DFT results

[DFT-LDA] PtCuBe2 in No. 225: cell volume V (Z = 4) = 162.7 Å³, volume per atom = 10.17 Å³
[r2SCAN meta-GGA] Ag9AlS6 in No. 1: unit cell volume (Z = 1) = 314.4 Å³, volume per atom = 19.65 Å³
[BEEF-vdW] MgAg2GeS4 in No. 82: unit-cell volume (16 atoms) = 374.5 Å³, volume per atom = 23.41 Å³
[r2SCAN meta-GGA] Ag3Pd3O8 in R-3m: unit cell volume (hexagonal axes) = 518.3 Å³, number of formula units Z = 3, volume per atom = 12.34 Å³
[DFT (PBEsol)] PbSe in Pm-3m: unit cell volume = 50.95 Å³, number of atoms in the cell = 2
[HSE06 hybrid DFT] NiAgCu5 in No. 160: conventional cell volume (hexagonal axes) = 265.7 Å³, number of formula units Z = 3, volume per atom = 12.65 Å³
[r2SCAN meta-GGA] Sr2RuPt3Ge4 in P-4m2: cell volume (Z = 1) = 192.9 Å³
[r2SCAN+D3(BJ)] C6H3Cl3 in No. 15: conventional cell volume (48 atoms) = 694.0 Å³
[PET-OMat-S (machine-learned potential)] Sn2Te in No. 12: conventional cell volume (24 atoms) = 792.6 Å³
[vdW-DF3-opt1] CsNaZnO2 in No. 15: unit cell volume (Z = 4) = 327.3 Å³
[r2SCAN meta-GGA] Nb4PdAg in No. 65: unit-cell volume = 205.7 Å³, number of atoms in the cell = 12
[r2SCAN meta-GGA] Hf4NSe5 in No. 12: unit-cell volume (Z = 2) = 411.6 Å³
[r2SCAN+rVV10] CsSbO3 in No. 148: volume of the conventional unit cell (hexagonal axes, Z = 6) = 555.3 Å³, volume per atom = 18.51 Å³
[DFT (PBEsol)] HfRhCoGa in F-43m: volume of the unit cell = 229.9 Å³, number of formula units Z = 4
[r2SCAN meta-GGA] CoRu in No. 194: unit cell volume (4 atoms) = 49.82 Å³
[MACE-MPA-0 (machine-learned potential)] Sr3CrN3 in No. 176: cell volume (Z = 2) = 278.2 Å³
[r2SCAN meta-GGA] alpha-Mg: volume of the conventional unit cell = 44.84 Å³, number of atoms in the cell = 2, volume per atom = 22.42 Å³
[PET-OMat-S (machine-learned potential)] SrAu5 in No. 191: volume of the unit cell (6 atoms) = 131.5 Å³, volume per atom = 21.91 Å³
[DFT (PBE)] MgCdS2 in No. 156: unit cell volume = 98.33 Å³, number of formula units Z = 1
[PET-OMat-S (machine-learned potential)] ordered In0.5Ga0.25Al0.25N in No. 8: volume of the conventional unit cell = 214.9 Å³, number of atoms in the cell = 16
[SevenNet-l3i5 (machine-learned potential)] Pb3Sc2O5F2 in No. 139: volume of the unit cell (24 atoms) = 374.4 Å³
[bond-order (force field)] ZnTe: unit cell volume (8 atoms) = 219.1 Å³
[r2SCAN+U] Li3Cr2O5 in No. 2: cell volume V = 168.4 Å³, number of formula units Z = 2, volume per atom = 8.420 Å³
[DFT (PBEsol)] Sr6Ca2N4Se in No. 160: unit cell volume (hexagonal axes) = 1012 Å³, number of atoms in the cell = 39
[r2SCAN meta-GGA] Y2Co2In2C in C2/m: volume of the conventional unit cell = 265.4 Å³, number of formula units Z = 2
[DFT (PBEsol)] wurtzite BP: unit cell volume = 46.18 Å³, number of formula units Z = 2
[r2SCAN meta-GGA] FeRuSi8 in Cmmm: cell volume V (20 atoms) = 296.7 Å³, volume per atom = 14.84 Å³
[r2SCAN meta-GGA] Ga4AlN5 in No. 119: cell volume = 223.6 Å³, number of formula units Z = 2
[r2SCAN meta-GGA] RbMn2I5 in No. 5: unit cell volume (16 atoms) = 694.2 Å³, volume per atom = 43.39 Å³
[r2SCAN meta-GGA] Ti2RhPtSi2 in No. 187: cell volume V (6 atoms) = 85.49 Å³
[TM] Ti3Pt2Al in P4/mmm: unit cell volume = 92.15 Å³, number of formula units Z = 1, volume per atom = 15.36 Å³
[r2SCAN+rVV10] C5H9ON in No. 14: conventional cell volume (Z = 4) = 507.5 Å³